compound & symmetry & theory & remark & mixing energy relative to NaZr$_{3}$O$_{6}$ and NaHf$_{3}$O$_{6}$ in the Cm structure [meV per atom] \\
\hline
NaHf2ZrO6 & Cm & GAM & doubtful: it includes the strain energy of another functional's geometry & -15.21 \\